First-principles data

According to r²SCAN with HSE06 band edges, Yb3Si5 on O-terminated diamond(111) (remark: this method failed its lab check) has an E<sub>c</sub> − E<sub>F</sub> at the interface of 2.46 eV and an E<sub>F</sub> − E<sub>v</sub> at the interface of 2.84 eV.
According to r2SCAN, ScAg2Sn in Pmmn has a bulk modulus B<sub>0</sub> of 80 GPa.
At the r2SCAN level, ScNb<sub>2</sub>Se in P4/nmm shows a bulk modulus B<sub>0</sub> of 58 GPa.
At the r2SCAN level, Pd14AuTe in Amm2 shows a bare plasma frequency ω<sub>pl</sub> of 2.83 eV, an rms Fermi velocity ⟨v_F²⟩^(1/2) of 2.03 ×10⁵ m/s, a ρ·λ of 15.2 ×10⁻¹⁶ Ω m², a minimum plasma frequency of 2.22 eV, a ħω_p (max) of 3.13 eV and a product of resistivity and electron mean free path along the most favourable axis of 13.4 ×10⁻¹⁶ Ω m².
At the r2SCAN level, Sr2Au3Bi in Fmmm shows a modulus of rigidity of 16 GPa and a modulus of elasticity of 42 GPa.
At the r²SCAN+rVV10 shifted to the HSE06 gap level, C<sub>13</sub>H<sub>12</sub>N<sub>2</sub>O<sub>2</sub> in Cc shows a refractive index in the long-wavelength limit of 1.78, a high-frequency dielectric constant ε<sub>∞</sub> of 3.16, a 589 nm refractive index of 1.84, a static electronic birefringence of 0.157, a birefringence at 589 nm of 0.195 and an Abbe coefficient of 17.
According to r²SCAN+rVV10, Sr2CaGaO in P4/mmm has a g(E<sub>F</sub>) of 0.32 per eV per atom.
According to r²SCAN+rVV10, C<sub>12</sub>H<sub>15</sub>N<sub>3</sub>O<sub>7</sub>S in P2<sub>1</sub> has an E<sub>form</sub> of -0.48 eV per atom.
According to r2SCAN, Sc4Pb2N in I4/mmm has a density of states at the Fermi level with spin-orbit coupling of 0.65 per eV per atom.
According to r²SCAN with HSE06 band edges, the Cd<sub>2</sub>SeTe(001)–ZrGe<sub>2</sub> interface (remark: this method failed a lab check: a barrier's change between two contacts on one III–V crystal; this method failed a lab check: a barrier's change between two nitrides or other such compounds on Si or Ge) has an E<sub>c</sub> − E<sub>F</sub> at the interface of -0.12 eV and an E<sub>F</sub> − E<sub>v</sub> at the interface of 1.21 eV.
According to r²SCAN with spin-orbit coupling, self-consistent, ThHf<sub>2</sub>Fe<sub>9</sub> in R-3m has a magnetic anisotropy constant K (r²SCAN, self-consistent) of 2.53 MJ/m³ and a magnetocrystalline anisotropy energy (MAE) per magnetic atom from self-consistent r²SCAN calculations of 0.311 meV.
According to r²SCAN+rVV10, BiTiS2 in P3m1 has a g(E<sub>F</sub>) of 0.63 per eV per atom.
According to r2SCAN, Zr3Co2Ge4 in C2/m has an avg. Bader vol. (Zr) of 14.6 Å³, an avg. Bader vol. (Co) of 13.3 Å³ and an avg. Bader vol. (Ge) of 19.4 Å³.
According to r2SCAN, Pd<sub>3</sub>AuIn in Cmcm has a computed electronic band gap of 0.00 eV.
According to MACE-MPA-0 (machine-learned potential), V<sub>2</sub>Nb<sub>2</sub>CN in P3m1 (remark: without LO-TO splitting) has an ω<sub>max</sub>(Γ) of 557 cm^-1.
According to r2SCAN, ZnSn4 in I4/mmm has a N_3d(E<sub>F</sub>) of Zn in states/(eV·Zn atom) of 0.018, a N_5s(E<sub>F</sub>) of Sn in states/(eV·Sn atom) of 0.083 and a N_5p(E<sub>F</sub>) of Sn in states/(eV·Sn atom) of 0.43.
At the r²SCAN+rVV10 level, Br4NaTe in No. 66 shows a Te–Br nearest-neighbor distance of 2.71 Å and a Na–Br nearest-neighbor distance of 2.90 Å.
According to HSE06, the Bi<sub>2</sub>Mg<sub>4</sub>O<sub>9</sub> (10-10) surface in P-3c1 (O termination above Mg<sub>2</sub>O, O, O and Bi<sub>2</sub>O, from the bulk band edges) has a surface electron affinity χ of 4.79 eV.
At the r2SCAN level, the (20-1) surface of Sr3Ge2N2 in P21/m shows a surface energy per unit area of 0.72 J m⁻².
At the r²SCAN+rVV10 level, F-43m AlAs(110) on Pnnm InS(010) shows a work of separation per unit area of 1.26 J m⁻², a shortest interatomic distance across the interface of 2.23 Å and an interface dipole barrier of -1.12 eV.
According to r2SCAN, Cs<sub>5</sub>CuO<sub>2</sub>Te in P4/mmm (at 0.5 GPa) (remark: doubtful) has a mean high-frequency relative permittivity of 3.537 and a mean long-wavelength refractive index of 1.881.
According to SevenNet-0 (machine-learned potential), Pd<sub>5</sub>GaP in P4/mmm has a V/N of 15.2 A^3/atom.
At the r2SCAN level, PtAgZn2 in Pmmm shows a Pt–Zn nearest-neighbor distance of 2.66 Å and an Ag–Zn nearest-neighbor distance of 2.76 Å.
At the PBEsol level, YCoIn in C2/m shows a DOS near E<sub>F</sub> (about ±0.2 eV) of 0.915 states/eV per atom, a polycrystalline shear modulus in the Voigt-Reuss-Hill approximation of 29.03 GPa, a Hill-averaged Young's modulus of 78.14 GPa, an isotropic Poisson ratio (VRH) of 0.346, a speed of sound (longitudinal, polycrystalline) of 4.112 km s⁻¹ and a transverse elastic wave velocity in the polycrystal of 1.996 km s⁻¹.